Simulation summary

* trigonal K3CaY3Sc6Ni6Bi8Se3 [P3m1, No. 156]: r²SCAN+rVV10 total magnetic moment 0.00 μB/formula unit
* tetragonal Zr2AlSi [I4_1md, No. 109]: r2SCAN meta-GGA magnetic moment per formula unit 0.00 μB
* monoclinic Co8Si3Ge [Pm, No. 6]: GGA-PBEsol (remark: another spin order may be lower) net magnetic moment 1.82 μB per formula unit
* orthorhombic CsRbHf4Zr4N10 [Pmma, No. 51]: r²SCAN+rVV10 total spin moment 0.00 μB/formula unit
* monoclinic BaGaN [C2/m, No. 12]: r²SCANh total magnetic moment 0.00 μB per formula unit
* tetragonal Cs4MnPF3 [P4/nmm, No. 129]: r2SCAN meta-GGA total spin moment per formula unit 0.00 μB
* rhombohedral InNiO3 [R3c, No. 161]: EV93 total spin moment 1.0 μB per formula unit
* tetragonal ZrPtH [P4/nmm, No. 129]: GGA-PBEsol net magnetic moment 0.00 μB/formula unit
* Y2Ni2O7 [Fd-3m]: r²SCAN+U total magnetic moment 0.00 μB/formula unit
* CoCr3S6 [R-3]: r2SCAN meta-GGA total spin moment per formula unit 3.0 μB
* KCuO [Cmcm]: r2SCAN meta-GGA total magnetic moment per formula unit 0.00 μB
* tetragonal Ti4CrWGa4 [P4/m, No. 83]: GGA-PBEsol (remark: another spin order may be lower) total magnetic moment 2.33 μB per formula unit
* SrCrF4 [I4/mcm]: r2SCAN meta-GGA (remark: the magnetic order is undecided) net magnetic moment 4.00 μB/formula unit
* monoclinic Sr2RuIO6 [P2_1/c, No. 14]: r2SCAN meta-GGA total magnetic moment per formula unit 0.00 μB
* K3MgNp2O9 [P3m1]: r²SCAN+U total spin moment 0.00 μB per formula unit
* hexagonal Ni3Pt [P6_3/mmc, No. 194]: r2SCAN meta-GGA magnetic moment 2.84 μB/formula unit